| crystal | symmetry | functional | result |
|---|---|---|---|
| ordered Sr0.5Ba0.5O2 | C2/m | r²SCAN | lowest optical phonon frequency at Γ (imaginary shown as negative) 84.74 cm-1; average electronic part of the relative permittivity 3.250; isotropically averaged refractive index n(λ → ∞) 1.803 |
| In2LaO6Sc | R-3 | GGA-PBEsol | lowest optical phonon frequency at Γ (imaginary shown as negative) 104.7 cm-1; average electronic part of the relative permittivity 4.256; isotropically averaged refractive index n(λ → ∞) 2.063; optical birefringence (extraordinary minus ordinary) -0.096 |
| AlNbO4 | P21212 | optPBE-vdW | lowest optical phonon frequency at Γ (imaginary shown as negative) 123.8 cm-1 |
| BeHg2Se5Zn2 | I-4m2 | GGA-PBEsol | lowest optical phonon frequency at Γ (imaginary shown as negative) 25.00 cm-1; lattice thermal conductivity at 300 K, averaged over x, y and z 2.160 W m⁻¹ K⁻¹; phonon thermal conductivity perpendicular to the c-axis at 300 K 2.610 W m⁻¹ K⁻¹; isotopically pure lattice thermal conductivity κ_pure at 300 K, averaged over x, y and z 2.189 W m⁻¹ K⁻¹ |